Calculated properties

Calculations on Pt7Si in Fm-3m with PET-OMAD-S (machine-learned potential) yield a unit cell volume (32 atoms) of 471.4 Å³ and a volume per atom of 14.73 Å³.
With DFT (r2SCAN), we obtain for MgSc3N3 in I-43m, No. 217 a cell volume of 728.6 Å³ and a number of atoms in the cell of 56.